Simulation summary

Rh (R-3m, #166) / PBEsol+DMFT / long-time d-shell moment in the paramagnet (maximum over sites) 0.144 μB / maximum equal-time d-shell moment 1.330 μB / mass enhancement m*/m 1.238
TiIrGe (P-6m2), -1.5% uniaxial strain along [0001] / PBEsol+DMFT / long-time d-shell moment in the paramagnet (maximum over sites) 0.180 μB / maximum equal-time d-shell moment 1.615 μB / mass enhancement m*/m 1.153
IrRh2 (Immm, #71) / PBEsol+DMFT / long-time d-shell moment in the paramagnet (maximum over sites) 0.093 μB / maximum equal-time d-shell moment 1.300 μB / mass enhancement m*/m 1.119
ScNb3Zr2 (P-62m, #189) / PBEsol+DMFT / long-time d-shell moment in the paramagnet (maximum over sites) 0.179 μB / maximum equal-time d-shell moment 1.785 μB / mass enhancement m*/m 1.096
LaRhSiP (P4/nmm, #129) / PBEsol+DMFT / long-time d-shell moment in the paramagnet (maximum over sites) 0.014 μB / maximum equal-time d-shell moment 1.171 μB / mass enhancement m*/m 1.031
ZrTaSe2Te2 (P-3m1, #164), niobium replacing tantalum, 25% Nb-doped / PBEsol+DMFT / long-time d-shell moment in the paramagnet (maximum over sites) 0.304 μB / maximum equal-time d-shell moment 1.793 μB
CrCo2 (Cm, #8), external pressure of 12 GPa / PBEsol+DMFT / long-time d-shell moment in the paramagnet (maximum over sites) 0.271 μB / maximum equal-time d-shell moment 2.000 μB / mass enhancement m*/m 1.474
MgMnSTe (Pmc2_1, #26) / PBEsol+DMFT / long-time d-shell moment in the paramagnet (maximum over sites) 4.829 μB / maximum equal-time d-shell moment 4.847 μB
CoNiAgSb4 (C2/m, #12) / PBEsol+DMFT / long-time d-shell moment in the paramagnet (maximum over sites) 0.204 μB / maximum equal-time d-shell moment 1.367 μB / mass enhancement m*/m 1.220
La2Ni4InSi3 (P-4m2, #115), -3% uniaxial strain parallel to [100] / PBEsol+DMFT / long-time d-shell moment in the paramagnet (maximum over sites) 0.091 μB / maximum equal-time d-shell moment 1.010 μB / mass enhancement m*/m 1.187
WHfVO6 (P2, #3) / PBEsol+DMFT / long-time d-shell moment in the paramagnet (maximum over sites) 1.642 μB / maximum equal-time d-shell moment 2.024 μB
Zr2V2C3N (R-3m, #166) / PBEsol+DMFT / long-time d-shell moment in the paramagnet (maximum over sites) 0.158 μB / maximum equal-time d-shell moment 1.760 μB / mass enhancement m*/m 1.227